1. TiTaWRh (space group P4mm): r2SCAN bulk modulus B0 227 GPa
2. C₃H₅LiO₂ (space group P2₁/c): HSE06 electronic dielectric constant 2.23, refractive index 1.49, double refraction 0.079, reflectance R (hν < Eg) 0.039, clamped-ion polarisability 6.76 Å³ per formula unit
3. BaCrSe2 (space group P4/nmm): r²SCAN+rVV10 plasma frequency 0.41 eV, square root of the mean-square Fermi velocity 2.33 ×10⁵ m/s, figure of merit ρ0λ 728 ×10⁻¹⁶ Ω m², plasma frequency along the direction where it is lowest 0.02 eV, highest plasma frequency ωp in any direction 0.50 eV, ρλ along the most favorable axis 486 ×10⁻¹⁶ Ω m²
4. BaLu₂Te₄ (space group Pnma): r²SCAN+rVV10 barium electric field gradient (Vzz) 1.65 ×10²¹ V/m², EFG asymmetry (Ba) 0.29, magnitude of the Ba quadrupole coupling constant 9.41 MHz, frequency of the uppermost Ba NQR line 4.77 MHz
5. Ba₂BN₂F (space group Pnma): r2SCAN Froehlich coupling parameter of the electron polaron 3.48, polaronic binding energy of a conduction electron 155 meV, polaron effective mass m*p (electron) 2.1 m_e, Frohlich coupling strength for holes 4.77, polaron binding energy for holes 219 meV, mean longitudinal optical phonon energy 42 meV
6. ZrCoPd₂ (space group P4/mmm): r2SCAN (remark: the magnetic order is undecided) maximum on-site magnetic moment 1.32 Bohr magnetons, volume magnetization μ0M 0.15 T, magnitude of the spin polarization at the Fermi level 85 %, energy of the lowest non-ferromagnetic order relative to the ferromagnetic state 2 meV per magnetic atom
7. Fr₄Pa₃O₁₀ (space group I4/mmm): r2SCAN Fermi-level DOS including spin-orbit effects 0.23 per eV per atom
8. Ag2HgSiTe3S (space group Cm), (11-2) surface: r²SCAN+rVV10 specific surface energy 0.39 J/m^2